Simulation summary

crystal  space group  case  functional  remark  result
TlIn3S5  C2/m  electrons  HSE06 + SOC  -  thermoelectric power at 600 K and a carrier density of 1e+18 cm⁻³ -625 uV/K; thermoelectric power at 600 K and a carrier density of 1e+19 cm⁻³ -428 uV/K; thermoelectric power at 600 K and a carrier density of 1e+20 cm⁻³ -243 uV/K; thermoelectric power at 600 K and a carrier density of 1e+21 cm⁻³ -95 uV/K
β-BeO₂H₂  -  conduction-band electrons  HSE06 + SOC  -  thermoelectric power at 600 K and a carrier density of 1e+18 cm⁻³ -503 uV/K; thermoelectric power at 600 K and a carrier density of 1e+19 cm⁻³ -307 uV/K; thermoelectric power at 600 K and a carrier density of 1e+20 cm⁻³ -131 uV/K
Sc₂OSe₂  C2/m, No. 12  conduction-band electrons  r²SCAN + SOC  -  thermoelectric power at 600 K and a carrier density of 1e+18 cm⁻³ -638 uV/K; thermoelectric power at 600 K and a carrier density of 1e+19 cm⁻³ -440 uV/K; thermoelectric power at 600 K and a carrier density of 1e+20 cm⁻³ -246 uV/K; thermoelectric power at 600 K and a carrier density of 1e+21 cm⁻³ -82 uV/K
Al₃Fe  P4₂/mnm, No. 136  conduction-band electrons  r²SCAN + SOC  The undoped crystal's own electrons and holes change the coefficient by 10 μV/K or more up to 10¹⁸ per cm³ at 300 K, up to 10²⁰ at 600 K and up to 10²⁰ at 900 K, and the second set's often at heavier doping and lower temperature too. Those values, of which some even have their sign reversed, hang on the gap, and on giving electrons and holes the same relaxation time. HSE06 gives these bands a gap of 0.65 eV  thermoelectric power at 600 K and a carrier density of 1e+18 cm⁻³ 111 uV/K; thermoelectric power at 600 K and a carrier density of 1e+19 cm⁻³ -35 uV/K; thermoelectric power at 600 K and a carrier density of 1e+20 cm⁻³ -269 uV/K; thermoelectric power at 600 K and a carrier density of 1e+21 cm⁻³ -137 uV/K